When Zn3Fe4Mo6O24 [P-1] is calculated with r2SCAN+U, the energy above hull is 87 meV/atom and the density is 4.46 g/cm³. When Na2BiAsSe4 [P2/m] is calculated with r2SCAN+rVV10, the energy above hull is 49 meV/atom, the cohesive energy is 3.04 eV/atom, the density is 5.44 g/cm³ and the formation energy with spin-orbit coupling is -0.661 eV/atom. We ran r2SCAN+rVV10 on PbEuTe2 [P4/mmm] and found that its energy above hull is 5 meV/atom, its cohesive energy is 3.85 eV/atom, its density is 7.36 g/cm³ and its formation energy with spin-orbit coupling is -1.182 eV/atom. When DyPdBi [F-43m] is calculated with DFT (r2SCAN) (remark: 4f levels left out), the energy above hull is 0.0 meV/atom, the density is 10.71 g/cm³ and the formation energy with spin-orbit coupling is -1.033 eV/atom. We ran DFT (r2SCAN) on CaNpZrO6 [P-31c] and found that its energy above hull is 85 meV/atom, its cohesive energy is 6.57 eV/atom, its density is 5.92 g/cm³ and its formation energy with spin-orbit coupling is -3.364 eV/atom. When Ba3AlS4Cl [Pnma] is calculated with r2SCAN+rVV10, the energy above hull is 0.0 meV/atom, the cohesive energy is 5.01 eV/atom and the density is 4.06 g/cm³. When V(CO3)2 [C2/c] is calculated with r2SCAN+U, the energy above hull is 77 meV/atom and the density is 2.55 g/cm³. When Zn2OS [I-42d] is calculated with DFT (r2SCAN), the energy above hull is 65 meV/atom, the cohesive energy is 3.43 eV/atom and the density is 4.88 g/cm³. In the lab, IrSbS (tolovkite, P213) shows a density of 10.5 g/cm³ (calculated from X-ray cell). We ran DFT (r2SCAN) on IrSbS [Pca21] and found that its energy above hull is 0.0 meV/atom, its cohesive energy is 4.79 eV/atom, its density is 10.25 g/cm³ and its formation energy with spin-orbit coupling is -0.573 eV/atom. We ran DFT (r2SCAN) on KLuBeF6 [P21/m] and found that its energy above hull is 0.0 meV/atom, its cohesive energy is 5.44 eV/atom and its density is 4.90 g/cm³. We ran r2SCAN+rVV10 on Rb2HoTmSe4 [P2/m] (remark: 4f levels left out) and found that its energy above hull is 0.0 meV/atom and its density is 5.79 g/cm³. When Ag2GeSeS2 [Cmc21] is calculated with DFT (r2SCAN), the energy above hull is 9 meV/atom, the cohesive energy is 3.29 eV/atom and the density is 5.07 g/cm³.